Q: What does r²SCAN give for monoclinic K2Cu2HfSe4 [C2/m, monoclinic]?
A: The heat of formation is -1.1 eV atom⁻¹.

Task: estimate the r²SCAN result for monoclinic CuAu2Te4 [C2/m, monoclinic].
Answer: imaginary part of the interband dielectric function at 3 eV 11 and imaginary part of the interband dielectric function at 5 eV 4.8

Task: estimate the r2SCAN+rVV10 result for monoclinic BiMgAuTe3 [P2_1/m, monoclinic].
Answer: principal EFG component Vzz at the Bi site -37.2 ×10²¹ V/m², EFG asymmetry parameter η at the Bi site 0.10, absolute value of the nuclear quadrupole coupling constant of bismuth 380 MHz, highest-frequency Bi NQR line 63.3 MHz, principal EFG component Vzz at the Mg site -2.09 ×10²¹ V/m² and EFG asymmetry parameter η at the Mg site 0.06

Task: estimate the r2SCAN+rVV10 with HSE06 band edges result for F on the S site in monoclinic TlSbP2S6 [P2_1, monoclinic] (site 2a at 0.09 0.7 0.23).
Answer: transition level (+/−) above Ev 1.59 eV and transition level (+/−) below Ec 1.04 eV

Task: estimate the r2SCAN+rVV10 shifted to the HSE06 gap result for monoclinic Mg(BF4)2 [C2/c, monoclinic].
Answer: refractive index nearly perpendicular to (100) at a wavelength of 589 nm 1.33, refractive index n for 589 nm light polarised at 5° to the c axis 1.34 and refractive index along the b axis at 589 nm 1.34

Q: What does r2SCAN with HSE06 band edges give for a N interstitial in monoclinic Hf3N4 [C2/m, monoclinic] (remark: further charges may be stable)?
A: The acceptor level (0/−) above Ev is 1.82 eV.

Task: estimate the HSE06 result for Se on the Al site in tetragonal AgAlSiSe4 [I-4, tetragonal].
Answer: donor level (+/0) above Ev 0.63 eV, donor level (+/0) below Ec 2.31 eV, acceptor level (0/−) above Ev 1.16 eV, acceptor level (0/−) below Ec 1.78 eV, transition level (−/3−) above Ev 2.41 eV and transition level (−/3−) below Ec 0.53 eV

Task: estimate the r²SCAN result for tetragonal Zr5Ru4Cu [P4/mmm, tetragonal].
Answer: Zr 4d electron count per atom (filled states) 2.9, occupied Zr 4d band center relative to the Fermi level -2.71 eV, Ru 4d electron count per atom (filled states) 7.4, occupied Ru 4d band center relative to the Fermi level -2.72 eV, Cu 3d electron count per atom (filled states) 9.6 and occupied Cu 3d band center relative to the Fermi level -3.32 eV

Q: What does r2SCAN and r2SCAN+rVV10 give for orthorhombic CHKN2 [P2_12_12_1, orthorhombic]?
A: The static dielectric constant is 6.

Task: estimate the r2SCAN+U result for rhombohedral SrNi(SO4)2 [R-3, rhombohedral] (at 300 K).
Answer: 50% thermal conductivity accumulation frequency at 100 nm grain size 85 cm^-1 and 90% thermal conductivity accumulation frequency at 100 nm grain size 209 cm^-1

Task: estimate the r²SCAN result for cubic BaB6 [Pm-3m, cubic].
Answer: intensity reflection coefficient at 450 nm 31 %, intensity reflection coefficient at 550 nm 31 %, intensity reflection coefficient at 633 nm 32 % and intensity reflection coefficient at 650 nm 32 %

Task: estimate the r2SCAN+rVV10 result for orthorhombic CsDyZnSe3 [Cmcm, orthorhombic] (at 600 K).
Answer: 50% thermal conductivity accumulation frequency at 100 nm grain size 43 cm^-1 and 90% thermal conductivity accumulation frequency at 100 nm grain size 134 cm^-1

Q: What does r2SCAN+rVV10 give for a LaZn5(10-10)/CuSe2(010) stack?
A: The separation work is 2.63 J/m2, the minimum atom–atom distance between film and substrate is 2.34 Å and the ΔΦ (LaZn5 relative to CuSe2) is -1.38 eV.

Task: estimate the r²SCAN result for orthorhombic Ti3MoZn [Cmcm, orthorhombic].
Answer: ωp 2.56 eV, rms Fermi velocity ⟨v_F²⟩^(1/2) 2.27 ×10⁵ m/s, electrical resistivity times electron MFP 20.1 ×10⁻¹⁶ Ω m², ωp,min 2.14 eV, Drude plasma energy (maximum over directions) 2.85 eV and product of bulk resistivity and mean free path (ρ0λ) along the optimal axis 16.9 ×10⁻¹⁶ Ω m²

Task: estimate the r2SCAN shifted to the HSE06 gap result for Ca3Pm2UN6 [C2/m] (remark: 4f levels left out).
Answer: theoretical absorption onset energy minus bandgap 0.12 eV, direct absorption edge (α = 10 μm⁻¹) 2.94 eV, coefficient of direct absorption for 589 nm light 0.00 per μm and ideal PCE at 0.5 μm absorber thickness (direct transitions only) 10.3 %

Q: What does r2SCAN+rVV10 give for orthorhombic Ba3P3I2 [Pnma, orthorhombic]?
A: The elastic modulus c11 is 54.1 GPa, the elastic modulus c12 is 24.6 GPa, the elastic modulus c13 is 17.8 GPa, the elastic modulus c22 is 53.4 GPa, the elastic modulus c23 is 15.4 GPa and the elastic modulus c33 is 62.4 GPa.

Task: estimate the HSE06 + spin-orbit coupling result for orthorhombic MgPt3O6 [Cmmm, orthorhombic].
Answer: S_undoped(600 K) with DOS scattering 836 μV K⁻¹ and S_undoped(900 K) with DOS scattering 680 μV K⁻¹

Task: estimate the HSE06 result for orthorhombic ZrRuNiZn [Pmmm, orthorhombic] (remark: doubtful: it includes the strain energy of another functional's geometry).
Answer: heat of formation -0.5 eV atom⁻¹

Task: estimate the r2SCAN+rVV10 shifted to the HSE06 gap result for Cs2ThBr4F2 [C2/m].
Answer: refractive index n for 589 nm light polarised at 50° to the c axis 1.68, refractive index for 589 nm light polarised at an angle of 38° to the a-axis 1.79 and refractive index along the b axis at 589 nm 1.79

Task: estimate the r²SCAN result for cubic Mo4Fe2C [Fd-3m, cubic].
Answer: d ln μ/d ln V of the magnetic moment μ 1.55 and bulk modulus B 258 GPa

Task: estimate the rVV10 result for rhombohedral MoHf2S6 [R-3, rhombohedral].
Answer: theoretical band gap 0.0 eV

Q: What does HSE06 give for B1 ZnTe (remark: doubtful: it includes the strain energy of another functional's geometry)?
A: The heat of formation is -0.3 eV atom⁻¹.
Measurements on ZnTe (F-43m) find a formation enthalpy of -28.1 kcal/mol, or -0.609 eV/atom (298 K).

Q: What does r²SCAN give for orthorhombic NaGaCl2F2 [Cmcm, orthorhombic]?
A: The average Bader charge of Na is 0.92 e, the average Bader charge of Ga is 1.89 e, the average Bader charge of Cl is -0.62 e and the average Bader charge of F is -0.78 e.

Q: What does PBEsol give for cubic SrLaCuIn [F-43m, cubic]?
A: The volume is 28 Å³/atom.

Q: What does r²SCAN give for orthorhombic ScAuZn3 [Imm2, orthorhombic]?
A: The real part of the dielectric function at 633 nm is -3.4 and the Im(ε) at 633 nm is 20.

Task: estimate the r2SCAN+rVV10 result for a rhombohedral Y4NiRh3BiTe3(10-11) slab [R3m, rhombohedral] (no spin) (remark: may be polar).
Answer: surface energy 1.3 J/m2

Task: estimate the PET-MAD-S 1.6+D3(BJ) (machine-learned potential) result for rhombohedral MgHgZn2S4 [R3m, rhombohedral] (+2.4% biaxial strain in the (0001) plane).
Answer: strain energy Es 8.593 meV per atom and direction-averaged in-plane stress σip (positive for tension) 2.612 GPa

Q: What does r²SCAN give for tetragonal Ni2CuSb [I4/mmm, tetragonal]?
A: The real part of the dielectric function at 633 nm is 3.7 and the Im(ε) at 633 nm is 5.9.

Task: estimate the r²SCAN result for AlPO4 [P6222].
Answer: theoretical smallest direct gap 6.24 eV

Task: estimate the r²SCAN result for orthorhombic YRhO3 [Pnma, orthorhombic] (at 600 K).
Answer: 50% thermal conductivity accumulation frequency at 100 nm grain size 96 cm^-1 and 90% thermal conductivity accumulation frequency at 100 nm grain size 426 cm^-1

Q: What does r²SCAN give for hexagonal LaNi2Al [P6_3/mmc, hexagonal]?
A: The imaginary part of the interband dielectric function at 0.5 eV is 47, the imaginary part of the interband dielectric function at 0.75 eV is 28, the imaginary part of the interband dielectric function at 1 eV is 27, the imaginary part of the interband dielectric function at 1.25 eV is 22, the imaginary part of the interband dielectric function at 1.5 eV is 20 and the imaginary part of the interband dielectric function at 2 eV is 17.

Q: What does SOGGA11 give for tetragonal Sr3PtO4 [I4/mmm, tetragonal] (remark: without LO-TO splitting)?
A: The highest phonon wavenumber at q = 0 (without LO–TO splitting) is 646 cm^-1.